HfNiSi (P4/nmm) by HSE06 hybrid DFT => incompressibility 172 GPa
ordered In0.5Ga0.5Se0.25Te0.75 (P3m1, #156), neutral Ga on the In site (GaIn) (site 2 of 2), 32-atom supercell by HSE06+D3(BJ) => calculated width of the largest electronic gap close to EF 0.473 eV, calculated energy separation between the highest filled and lowest empty states 0.473 eV